Calculated properties

When Mg3MnO4 (space group I4/mmm) is calculated with PBEsol (remark: not the ground state), the unit cell volume (16 atoms) is 155.8 Å³.
When In7P2As2Sb3 (space group R3m, No. 160) is calculated with PBEsol, the unit cell volume (hexagonal axes) is 1263 Å³ and the number of atoms in the cell is 42.
When Ba3HfZr2P6 (space group C2/m, No. 12) is calculated with HISS, the unit cell volume (Z = 2) is 592.1 Å³ and the volume per atom is 24.67 Å³.
We ran r2SCAN on CsPbSb (space group P63mc, No. 186) and found that its unit cell volume (6 atoms) is 262.8 Å³ and its volume per atom is 43.80 Å³.
We ran HSEsol on KTiO(AsO4) (space group Pna21) and found that its unit cell volume is 910.7 Å³, its number of formula units Z is 8 and its volume per atom is 14.23 Å³.
When C9H14N2O2 (space group P-1, No. 2) is calculated with r²SCAN+rVV10, the unit cell volume (54 atoms) is 430.9 Å³.
When Sc5FeS6 (space group P-31m, No. 162) is calculated with HSE06 (remark: not the ground state), the unit cell volume (12 atoms) is 210.3 Å³.
When CaGeF6 (space group Fm-3m, No. 225) is calculated with HSE06, the unit cell volume is 533.0 Å³, the number of atoms in the cell is 32 and the volume per atom is 16.65 Å³.
When BaSr2GaO4F (space group I4/mcm, No. 140) is calculated with r2SCAN, the unit cell volume (36 atoms) is 544.7 Å³.
We ran LDA on Ca8SnGeP2 (space group I4/mmm) and found that its unit cell volume is 679.9 Å³ and its number of formula units Z is 2.
When In5GaN6 (space group C222, No. 21) is calculated with PBEsol, the unit cell volume (Z = 2) is 353.6 Å³ and the volume per atom is 14.73 Å³.
We ran r2SCAN on Ba2PbUO6 (space group P21/c, No. 14) and found that its unit cell volume is 353.4 Å³ and its number of atoms in the cell is 20.
We ran r²SCAN+rVV10 on ZnNb4Te8 (space group F-43m, No. 216) and found that its unit cell volume (Z = 4) is 1400 Å³ and its volume per atom is 26.93 Å³.
When AgI (space group Fm-3m) is calculated with GFN1-xTB (tight binding), the unit cell volume (8 atoms) is 231.4 Å³.
We ran r2SCAN on Pd2RhAl (space group P4/mmm, No. 123) and found that its unit cell volume is 56.86 Å³ and its number of atoms in the cell is 4.
When Hg2Ge2As3P (space group C2, No. 5) is calculated with r²SCAN+rVV10, the unit cell volume is 388.3 Å³ and the number of atoms in the cell is 16.
We ran PET-MAD-S 1.6 (machine-learned potential) on SrRu2Ge2 (space group Fddd, No. 70) and found that its unit cell volume (Z = 8) is 816.3 Å³.
When CuIn3As2Se2 (space group P-4m2, No. 115) is calculated with HSE06, the unit cell volume is 213.1 Å³, the number of formula units Z is 1 and the volume per atom is 26.64 Å³.
We ran PBEsol on BaIrNiAu (space group R3m, No. 160) and found that its unit cell volume (hexagonal axes) is 269.4 Å³ and its number of formula units Z is 3.
We ran PBEsol on wurtz-kesterite Li2ZnGeSe4 and found that its unit cell volume is 368.5 Å³, its number of atoms in the cell is 16 and its volume per atom is 23.03 Å³.
We ran r2SCAN on BaPt3B2 (space group P6/mmm) and found that its unit cell volume is 90.81 Å³ and its number of formula units Z is 1.
We ran r2SCAN on SnSi4C5 (space group R3m, No. 160) and found that its unit cell volume (hexagonal axes, 30 atoms) is 342.6 Å³ and its volume per atom is 11.42 Å³.
We ran r²SCAN+U on LuCuO3 (space group Pnma, No. 62) and found that its unit cell volume is 217.2 Å³, its number of atoms in the cell is 20 and its volume per atom is 10.86 Å³.
We ran r²SCAN+rVV10 on CuMoS2 (space group P21/m, No. 11) and found that its unit cell volume is 520.0 Å³ and its number of atoms in the cell is 32.
We ran MACE-MPA-0 (machine-learned potential) on Zr2Au2GaAl (space group P-6m2, No. 187) and found that its unit cell volume is 110.8 Å³, its number of formula units Z is 1 and its volume per atom is 18.46 Å³.
When Zr3WRu2Si3 (space group Amm2, No. 38) is calculated with PET-OMAD-S (machine-learned potential), the unit cell volume (Z = 2) is 284.5 Å³.
We ran PBEsol on YTlPbI6 (space group P312) and found that its unit cell volume (9 atoms) is 396.8 Å³.
When ThHfSi2O8 (space group C2/c, No. 15) is calculated with r2SCAN, the unit cell volume is 1161 Å³ and the number of atoms in the cell is 96.
We ran r²SCAN+U on LiV(PO4)F (space group P-1) and found that its unit cell volume is 174.4 Å³ and its number of formula units Z is 2.
When CsCuMnF6 (space group C2/c, No. 15) is calculated with PBE+U, the unit cell volume is 595.1 Å³, the number of atoms in the cell is 36 and the volume per atom is 16.53 Å³.
We ran r²SCAN+rVV10 on SbBr2 (space group I4/mcm, No. 140) and found that its unit cell volume (12 atoms) is 365.9 Å³ and its volume per atom is 30.49 Å³.
We ran r²SCANh on Rb2LiVS4 (space group Fddd, No. 70) and found that its unit cell volume (Z = 8) is 1801 Å³.